Calculated properties

[r²SCAN] Co7Pd (space group No. 225): logarithmic volume derivative of the magnetic moment = 0.39, bulk modulus (K) = 202 GPa
[r²SCAN] Fe2Sb3 (space group No. 167): logarithmic volume derivative of the magnetic moment = 1.28, bulk modulus (K) = 68.9 GPa
[r²SCAN] NiRhCuZn (space group No. 216): logarithmic volume derivative of the magnetic moment = 1.30, bulk modulus (K) = 187 GPa
[r2SCAN+U] AgNiIrF6 (space group No. 163): logarithmic volume derivative of the magnetic moment = 0.01, bulk modulus (K) = 50.6 GPa
[r2SCAN+rVV10] In3Zr3TiSe8 (space group No. 166): logarithmic volume derivative of the magnetic moment = 0.79, bulk modulus (K) = 41.7 GPa
[r2SCAN+rVV10] CeAs (space group No. 225): logarithmic volume derivative of the magnetic moment = 0.92, bulk modulus (K) = 63.3 GPa
[r2SCAN+U] monoclinic La2CoMnO6: logarithmic volume derivative of the magnetic moment = 0.22, bulk modulus (K) = 164 GPa
[r²SCAN] Ba3Sr3Ag2Zn (space group No. 38): logarithmic volume derivative of the magnetic moment = 1.16, bulk modulus (K) = 15.8 GPa
[r²SCAN] Ba8Sr2Zn (space group No. 71): logarithmic volume derivative of the magnetic moment = -0.08, bulk modulus (K) = 9.4 GPa
[r²SCAN] TaCoIrPt (space group No. 47): logarithmic volume derivative of the magnetic moment = 1.88, bulk modulus (K) = 275 GPa
[r²SCAN] NiAs-type FeSb: logarithmic volume derivative of the magnetic moment = 1.24, bulk modulus (K) = 72.7 GPa
[r2SCAN+rVV10] CrW3S8 (space group No. 187): logarithmic volume derivative of the magnetic moment = 0.57, bulk modulus (K) = 36.5 GPa
[r²SCAN] InTi5Se2S6 (space group No. 12): logarithmic volume derivative of the magnetic moment = 3.60, bulk modulus (K) = 62.7 GPa
[r²SCAN] Zr8FeRh3 (space group C222): logarithmic volume derivative of the magnetic moment = 2.03, bulk modulus (K) = 121 GPa
[r²SCAN] Yb2FeC4 (space group Ibam): logarithmic volume derivative of the magnetic moment = 0.63, bulk modulus (K) = 103 GPa
[r²SCAN] MnRh3Ga2 (space group No. 164): logarithmic volume derivative of the magnetic moment = 0.31, bulk modulus (K) = 202 GPa
[r²SCAN] La2Zn2In (space group No. 65): logarithmic volume derivative of the magnetic moment = 4.50, bulk modulus (K) = 49.9 GPa
[r²SCAN] Y6FeIn2 (space group No. 189): logarithmic volume derivative of the magnetic moment = 0.29, bulk modulus (K) = 54.3 GPa
[r²SCAN] Y3FeSe (space group No. 11): logarithmic volume derivative of the magnetic moment = 1.21, bulk modulus (K) = 51.8 GPa
[r²SCAN] Ta6MnSn2 (space group P-62m): logarithmic volume derivative of the magnetic moment = 6.06, bulk modulus (K) = 181 GPa
[r²SCAN] Sc5ZrRh4 (space group No. 123): logarithmic volume derivative of the magnetic moment = 4.75, bulk modulus (K) = 119 GPa
[r²SCAN] Fe5Sn7 (space group No. 107): logarithmic volume derivative of the magnetic moment = 1.04, bulk modulus (K) = 63.8 GPa
[r²SCAN] Ti5PtSb2 (space group I4/mcm): logarithmic volume derivative of the magnetic moment = 3.36, bulk modulus (K) = 133 GPa
[r²SCAN] ScCoCuIn (space group F-43m): logarithmic volume derivative of the magnetic moment = 0.68, bulk modulus (K) = 107 GPa